Simulation summary

## InGa3O6 [P-1], Si on Ga's site, site 2i at 0.11 0.17 0.71
DD-RSH-CAM results
remark: further charges may be stable
(1+/0) defect level above the top of the valence band: 5.19 eV
(1+/0) defect level below the bottom of the conduction band: 0.03 eV